With r2SCAN+U, we obtain for hexagonal FeInO3 (at a temperature of 300 K) a κ_lat (a axis) of 22 W/(m·K), a κL along b of 22 W/(m·K) and a κph ∥ c of 19 W/(m·K).
Calculations on the (1 1 0) facet of MgLa2Zn (P4/mmm) (8.0 Å thin film) with DFT-PBEsol (remark: doubtful) yield a near-Fermi-level density of states (DOS, window half-width ≈ 0.2 eV) of 1.075 states/eV per atom.
Calculations on In3Al2N2As3 (Imm2) with DFT-r2SCAN yield a formation energy from the elements of -0.30 eV atom⁻¹.
Calculations on Ba6Pt2Au (P-31m) with r2SCAN+rVV10 yield an unscreened Drude plasma energy of 2.69 eV, a lowest bare plasma energy over all polarisations of 2.57 eV, a lowest plasmon excitation energy of 5.68 eV, a plasmonic figure of merit −ε′/ε″ at 633 nm of 0.64, a solar absorptance of an opaque sample of 49 % and a visible transmittance T_vis at a film thickness of 10 nm of 54 %.
Calculations on Sr8Au2In (C2/m) with DFT-r2SCAN yield a mean atomic volume of 39.7 A^3/atom.
Calculations on MnFePt3Ni3 (C2/m) with SevenNet-0 (machine-learned potential) yield an incompressibility of 161 GPa.
Calculations on Ba2GeF8 (C2/m) with DFT-r2SCAN yield a hole effective mass at 5 degrees from the crystallographic a direction of 2.8 m_e and an effective hole mass along a direction tilted 5° from the normal to the a–b plane of 20 m_e.
With r2SCAN with HSE06 band edges, we obtain for interstitial Cu in Sb2(SO4)3 (P21/c) (in the growth that favours it most) a charge-state +2 formation energy (EF at the VB maximum) of -3.19 eV, a charge-state +1 formation energy (EF at the VB maximum) of -1.31 eV, a charge-state 0 formation energy (EF at the VB maximum) of 2.64 eV and a charge-state -1 formation energy (EF at the VB maximum) of 6.63 eV.
With DFT-r2SCAN, we obtain for Ba2LaPd9 (R-3m) a G-modulus of 31.8 GPa, a Young's modulus E of 86.5 GPa, a Poisson's ratio of 0.36, a volumetric mass density of 9.52 g/cm³, a bulk modulus B of 102 GPa and an elastic anisotropy index Aᵁ of 0.36.
Calculations on ScZrAl2 (Cmmm) with DFT-r2SCAN yield a L* of 77, a CIE a* of 2, a yellowness (b*) of 4 and a C*ab of 4.
With DFT-r2SCAN, we obtain for Ti4CuInC2 (P-6m2) a mean atomic volume of 14.0 A^3/atom.
Calculations on SrCoF6 (R-3) with r2SCAN+U shifted to the HSE06 gap yield an E_onset (direct absorption, α = 1/μm) of 3.90 eV, a computed energy difference ΔE (absorption onset minus band gap) of 0.19 eV, an E_onset (direct absorption, α = 10/μm) of 4.82 eV, an α_direct at λ = 589 nm of 0.00 per μm and a theoretical maximum power conversion efficiency of a 0.5 μm thick solar cell from direct absorption of 0.1 %.
Calculations on PbMgO3 (R3c) with DFT-HSE06 yield a computed direct band gap of 2.10 eV.
Calculations on the (011) surface of SrMn3(PO4)3 (Imma) (ending in half a plane of MnO4 over 2 Mn) with r2SCAN+U yield a filled surface-state position with respect to the VB maximum of 0.18 eV, a depth of empty surface states below the conduction band minimum of 0.15 eV and a mean in-plane tensile surface stress of -0.2 N/m.
With DFT-PBEsol, we obtain for Cu3Au-type Mn3Ge (-2% biaxial strain parallel to (001)) a lowest zone-centre optic mode frequency (negative when imaginary) of 189.7 cm-1.
With r2SCAN with spin–orbit coupling, we obtain for hole carriers in Ba2Ge5N8 (Pmn2_1) a 900 K Seebeck coefficient when doped to 1e+18 carriers per cubic centimeter of 766 μV/K, a 900 K Seebeck coefficient when doped to 1e+19 carriers per cubic centimeter of 568 μV/K, a 900 K Seebeck coefficient when doped to 1e+20 carriers per cubic centimeter of 369 μV/K and a 900 K Seebeck coefficient when doped to 1e+21 carriers per cubic centimeter of 169 μV/K.